Calculated properties

crystal	space group	system	method	phonon ⟨Γ/ω⟩ at 300 K (HSE06, BTE, modified mass for one element) [%]	κC/(κP + κC) at T = 300 K (phonon BTE, HSE06, mass substitution on one element) [%]	four-phonon scattering fraction for heat-carrying phonons at 300 K (BTE, HSE06, one element's mass changed) [%]	median mean free path for heat conduction at 300 K from the phonon Boltzmann equation with HSE06 and a modified mass for one element [nm]
Cd(VO)2(PO4)2	Fdd2, no. 43	temperature: 300, grain: 50, mass of: Cd, mass: 40.1	Boltzmann equation in the hybrid HSE06, with Cd's mass set to 40.1	5.29	42.34	30.7	2.0